Crystal; Symmetry; Method; Remark; Result
Bi6SeO12; R-3; r²SCAN; -; "clamped-ion dielectric permittivity ε(∞) 5.92; ionic dielectric constant 26.2; refractive index 2.43; birefringence 0.199; reflectance R (hν < Eg) 0.174; αel 42.6 Å³ per formula unit"
Ca3Gd4O9; R3; r2SCAN and HSE06; -; "clamped-ion dielectric permittivity ε(∞) 3.57; ionic dielectric constant 21.2; refractive index 1.89; birefringence 0.005; reflectance R (hν < Eg) 0.095; αel 27.6 Å³ per formula unit"
La3CoO6; Cmc2_1; r2SCAN+U and HSE06; -; "clamped-ion dielectric permittivity ε(∞) 4.14; ionic dielectric constant 13.7; refractive index 2.04; birefringence 0.097; reflectance R (hν < Eg) 0.116; αel 19.3 Å³ per formula unit"
FeAlTeO6; P-31c; HSE06; -; "clamped-ion dielectric permittivity ε(∞) 4.29; refractive index 2.07; birefringence 0.018; reflectance R (hν < Eg) 0.121; αel 11.5 Å³ per formula unit"
CuZn3InS5; P1; HSE06; -; "clamped-ion dielectric permittivity ε(∞) 5.66; refractive index 2.38; birefringence 0.036; reflectance R (hν < Eg) 0.167; αel 29.4 Å³ per formula unit"
MoO2(NO3)2; P2_1/c; HSE06; -; "clamped-ion dielectric permittivity ε(∞) 2.83; refractive index 1.68; birefringence 0.140; reflectance R (hν < Eg) 0.065; αel 13.1 Å³ per formula unit"
RbSn2Br5; I4/mcm; r2SCAN and r2SCAN+rVV10; has imaginary modes; "clamped-ion dielectric permittivity ε(∞) 4.65; refractive index 2.16; birefringence 0.296; reflectance R (hν < Eg) 0.134; αel 33.4 Å³ per formula unit; highest polar LO phonon frequency 188 cm^-1"
Ba2ZnSb2; Ibam; r2SCAN and r2SCAN+rVV10; -; "clamped-ion dielectric permittivity ε(∞) 10.2; ionic dielectric constant 8.46; refractive index 3.19; birefringence 0.359; reflectance R (hν < Eg) 0.273; αel 31.9 Å³ per formula unit"
Y3NiAlS7; P63; HSE06; -; "clamped-ion dielectric permittivity ε(∞) 6.32; refractive index 2.51; birefringence 0.040; reflectance R (hν < Eg) 0.186; αel 37.3 Å³ per formula unit"
InB3O6; C2; HSE06; -; "clamped-ion dielectric permittivity ε(∞) 2.58; refractive index 1.61; birefringence 0.104; reflectance R (hν < Eg) 0.054; αel 9.87 Å³ per formula unit"
BaSm2Ti3O10; Cmcm; r²SCAN; has imaginary modes; "clamped-ion dielectric permittivity ε(∞) 4.93; refractive index 2.22; birefringence 0.095; reflectance R (hν < Eg) 0.143; αel 28.0 Å³ per formula unit; highest polar LO phonon frequency 878 cm^-1"
BaCu2SiS4; I222; r²SCAN; -; "clamped-ion dielectric permittivity ε(∞) 5.55; refractive index 2.36; birefringence 0.120; reflectance R (hν < Eg) 0.163; αel 25.7 Å³ per formula unit; highest polar LO phonon frequency 526 cm^-1"